Calculated properties

Compound	Space group	Functional	Result
TaW$_{3}$	P4/mmm	PBE+SOC	electronic density of states near the Fermi level (within about 0.2 eV) 0.368 states/eV per atom; mean Fermi speed 7.740 10⁵ m/s
Li$_{4}$Mg$_{8}$GaAg$_{3}$	Pm$\bar{3}$m	GGA-PBE	electronic density of states near the Fermi level (within about 0.4 eV) 0.321 states/eV per atom; ΔE$_{mix}$ vs. Fm$\bar{3}$m LiMg$_{2}$Ag and Fm$\bar{3}$m LiMg$_{2}$Ga -11.84 meV per atom